Simulation summary

Formula  Space group  System  Method  Remark  Result  measured
Sn6TeSe  Pmm2  +1.6% biaxial strain in the (010) plane  TM  doubtful  DOS near E_F (about ±0.4 eV) 0.400 states/eV per atom  -
TaSi2  Pnma  on the lattice of MoSi2  LDA  -  DOS near E_F (about ±0.4 eV) 0.483 states/eV per atom  -
FeB-type TiSi  Pnma  -  r²SCAN+SOC  -  DOS near E_F (about ±0.4 eV) 0.370 states/eV per atom  -
L12 CrPt3  -  -  WC  -  DOS near E_F (about ±0.4 eV) 1.107 states/eV per atom; spin polarisation in the vicinity of the Fermi level 60.53 %; maximum local spin moment 2.679 Bohr magnetons  ordered moment 2.22 μB (for Cr, 300 K, ordered alloy)
NbPd2  C2/m  -  mBEEF  -  DOS near E_F (about ±0.4 eV) 0.603 states/eV per atom  -
TiCo4Au  F-43m  -  TM  doubtful  DOS near E_F (about ±0.4 eV) 1.133 states/eV per atom; spin polarisation in the vicinity of the Fermi level -59.09 %; maximum local spin moment 1.542 Bohr magnetons  -
RhPdIn2  P4/mmm  started as P4/mmm (form 1)  HSE06  -  DOS near E_F (about ±0.4 eV) 0.338 states/eV per atom  -
Pd2CuSn  P4/mmm  -  MS0  -  DOS near E_F (about ±0.4 eV) 0.471 states/eV per atom  -
CaYPd6  P4/mmm  La substituting for Ca, 1 in 4  r2SCAN  -  DOS near E_F (about ±0.4 eV) 0.600 states/eV per atom  -
ZrSSe  Pmn21  on the lattice of TiSSe  vdW-DF3-opt2  -  DOS near E_F (about ±0.4 eV) 0.208 states/eV per atom  -
YRhBC  P4/nmm  nitrogen-on-carbon substitution (N_{C}), 1 in 8  r²SCAN+D3(BJ)-ATM  -  DOS near E_F (about ±0.4 eV) 0.362 states/eV per atom  -
Zr2Cu2GeSiP2  P-4m2  neutral germanium-on-silicon antisite (Ge_{Si}), 32-atom cell  HSE03  -  DOS near E_F (about ±0.4 eV) 0.125 states/eV per atom  -
pyrochlore Lu2V2O7  Fd-3m  at 4 GPa  PBEsol  doubtful: the average over energy may be far from the value at the Fermi level itself, and can even change the other way  DOS near E_F (about ±0.4 eV) 0.476 states/eV per atom  -
ThSiSe  I4/mmm  neutral selenium-on-silicon antisite (Se_{Si}), 30-atom cell  r2SCAN  doubtful  DOS near E_F (about ±0.4 eV) 0.188 states/eV per atom  -
Ti2TaAlC2  P63mc  -  PBEsol  -  DOS near E_F (about ±0.4 eV) 0.326 states/eV per atom; G_VRH 144.5 GPa; E_VRH 344.9 GPa; elastic stiffness constant C11 385.7 GPa; elastic stiffness constant C12 82.20 GPa; elastic stiffness constant C13 106.1 GPa  -
Y3PdAuAgIn3  P3  -  r²SCAN+D3(BJ)  -  DOS near E_F (about ±0.4 eV) 0.412 states/eV per atom  -
HfMn4Zn  F-43m  -  PBEsol  -  DOS near E_F (about ±0.4 eV) 1.231 states/eV per atom; G_VRH 82.25 GPa; E_VRH 219.7 GPa; elastic stiffness constant C11 321.5 GPa; elastic stiffness constant C12 172.7 GPa; elastic stiffness constant C44 87.94 GPa  -
Nb2Mn3Rh  P63/mmc  -  HSE12s  doubtful: it relaxed to a cell whose proportions differ from the given one's by over 8%  DOS near E_F (about ±0.4 eV) 0.565 states/eV per atom  -
Hf2Nb2WC5  R3m  N substituting for C (next to 3 Hf and 3 W), 1 in 20  TM  -  DOS near E_F (about ±0.4 eV) 0.283 states/eV per atom  -
SrMg2AuGa  I4mm  Zn substituting for Mg, 1 in 10  r2SCAN  -  DOS near E_F (about ±0.4 eV) 0.537 states/eV per atom  -
Ta2CoAl3  P63/mmc  neutral oxygen interstitial defect (O_{i}), 36-atom cell  r2SCAN  -  DOS near E_F (about ±0.4 eV) 0.605 states/eV per atom  -
Mn5Si3-type Nb5Si3  -  tungsten-on-silicon substitution (W_{Si}), 8.33% W  PBEsol  doubtful: the cell may not be fully relaxed  DOS near E_F (about ±0.4 eV) 0.725 states/eV per atom  -
HfTiSe4  Pmn21  on the lattice of HfTiS4  HSE06  -  DOS near E_F (about ±0.4 eV) 0.111 states/eV per atom  -
ZrPtSe2Te2  P3m1  -  rev-vdW-DF2  -  DOS near E_F (about ±0.4 eV) 0.331 states/eV per atom  -
HfTi3CN2  P1  -2.4% uniaxial strain along [100], other dimensions held  HSE06  -  DOS near E_F (about ±0.4 eV) 0.243 states/eV per atom; ΔE vs. the undeformed cell 9.043 meV/atom; σ_uniaxial (tensile > 0) -10.76 GPa  -
HfZr3CN3  P4mm  neutral missing zirconium atom (v_{Zr}) (next to 4 C and 2 N), 32-atom cell  rev-vdW-DF2  -  DOS near E_F (about ±0.4 eV) 0.230 states/eV per atom  -
Cr3MnSe8  R-3m  -4.5% biaxial strain in the (0001) plane  r²SCAN-L  -  DOS near E_F (about ±0.4 eV) 0.486 states/eV per atom; spin polarisation in the vicinity of the Fermi level 66.55 %; maximum local spin moment 2.972 Bohr magnetons  -
Sc4Ag2InAl  R-3m  neutral silver-on-scandium antisite (Ag_{Sc}) (next to 4 Ag, 3 Al, 1 In and 6 Sc), 32-atom cell  PBEsol  -  DOS near E_F (about ±0.4 eV) 0.833 states/eV per atom  -
Fe2CoPt  I-4m2  neutral Fe-on-Pt antisite, 36-atom cell  r²SCAN+rVV10  -  DOS near E_F (about ±0.4 eV) 0.672 states/eV per atom; spin polarisation in the vicinity of the Fermi level -61.98 %; maximum local spin moment 3.180 Bohr magnetons  -
NiIn2  I4/mcm  -  r2SCAN  -  DOS near E_F (about ±0.4 eV) 0.448 states/eV per atom  -
HfZn3Ga3  R-3m  -  r²SCAN+SOC  -  DOS near E_F (about ±0.4 eV) 0.269 states/eV per atom  -
cubic ScN  -  hafnium-on-scandium substitution (Hf_{Sc}), 12.5% Hf  optB88-vdW  -  DOS near E_F (about ±0.4 eV) 0.107 states/eV per atom  -